compound & symmetry & case & method & remark & adsorption energy of N by RPBE [eV] \\
\hline
YCo3B2 & P6/mmm & (10-11) surface plane & RPBE & - & -1.14 \\
CsCl-type SrCd & - & (110) surface plane & RPBE & relaxed again to a volume 9% larger than its try's & 0.15 \\